{"compound": "6H-Ta₂Ba₄O₉", "space_group": "P6₃/m, No. 176", "method": "r²SCAN", "depth of the self-trapped electron's level [eV]": 1.85, "electron self-trapping energy [eV]": 0.61, "depth of the level of an electron self-trapped on Ta [eV]": 1.85}